{"compound": "Ta6CoRu5", "space_group": "C2/m", "method": "r²SCAN", "absolute local spin moment on Co including SOC [Bohr magnetons]": 1.58}
{"compound": "KCuPuSe3", "space_group": "Cmcm", "method": "r²SCAN+rVV10", "absolute local spin moment on Pu including SOC [Bohr magnetons]": 4.06}
{"compound": "quaternary Heusler MnCoNiSn", "space_group": "F-43m", "method": "r²SCAN", "absolute local spin moment on Mn including SOC [Bohr magnetons]": 3.79, "absolute local spin moment on Co including SOC [Bohr magnetons]": 1.59, "absolute local spin moment on Ni including SOC [Bohr magnetons]": 0.65, "total spin magnetic moment with spin-orbit coupling [μB per formula unit]": 5.96}
{"compound": "UNi2Si2", "space_group": "I4/mmm", "method": "r²SCAN", "absolute local spin moment on U including SOC [Bohr magnetons]": 1.93}